formula & space group & case & theory & remark & ΔE_S* (r2SCAN) [eV] \\
\hline
Pd3PtGa4 & R3 & slab: large & r2SCAN & −1.13 eV on another face & -0.75 \\